Calculated properties

Formula	Symmetry	System	Functional	Result
AlGa3N3As	Cm	on the lattice of AlGa3N3P	GGA-PBEsol	lowest q = 0 optical phonon frequency ν_opt (minus sign if imaginary) 67.92 cm-1
Ba2ZnO2Cl2	C2/m	-	GGA-PBEsol	lowest q = 0 optical phonon frequency ν_opt (minus sign if imaginary) 77.18 cm-1; direction-averaged optical dielectric constant 3.607; static refractive index n(0) averaged over directions 1.899